Calculated properties

[GGA-PBEsol] SnSi4CGe4 (Cm): unit cell volume = 395.7 Å³, number of atoms in the cell = 20, volume per atom = 19.79 Å³
[PET-OMat-S (machine-learned potential)] AlPtNb6 (Pm-3, #200): cell volume V (Z = 1) = 141.3 Å³
[r²SCAN+rVV10] Sc24K13S40 (Cm, #8): unit-cell volume (154 atoms) = 3336 Å³
[WC] GaHg2LiSe4 (I-4, #82): unit cell volume = 416.6 Å³, number of atoms in the cell = 16
[r²SCAN+SOC] LaPt2GaGe (I4mm): unit cell volume (Z = 2) = 195.9 Å³
[r²SCAN] GaCo4Sr2Si3 (P4mm, #99): cell volume = 168.6 Å³, number of atoms in the cell = 10
[r²SCAN] PtIr3 (R-3m, #166): unit-cell volume (hexagonal axes, Z = 3) = 173.6 Å³, volume per atom = 14.47 Å³
[GGA-PBE] TiZnCu2Se4 (C2, #5): unit cell volume (16 atoms) = 366.2 Å³
[LDA] RuHf2N (Immm, #71): volume of the conventional unit cell = 118.8 Å³, number of atoms in the cell = 8, volume per atom = 14.85 Å³
[r²SCAN] RbAs4O6BF4 (F-43m, #216): unit cell volume = 1128 Å³, number of formula units Z = 4
[r²SCAN] LaCsO2 (P6_3/mmc, #194): cell volume V = 169.2 Å³, number of atoms in the cell = 8, volume per atom = 21.15 Å³
[r²SCAN] double perovskite IrMgCa2O6: conventional cell volume (20 atoms) = 228.6 Å³
[PET-OMat-S (machine-learned potential)] IrYSi3 (I4mm, #107): unit-cell volume (Z = 2) = 172.7 Å³
[GGA-PBE] MnNbSi (P-62m, #189): conventional cell volume (9 atoms) = 124.2 Å³, volume per atom = 13.80 Å³
[OFR2] Co4Cu3Pd (P-6m2): conventional cell volume = 91.57 Å³, number of atoms in the cell = 8
[r²SCAN+rVV10] BeHfSi (P6_3/mmc, #194): cell volume V (6 atoms) = 83.52 Å³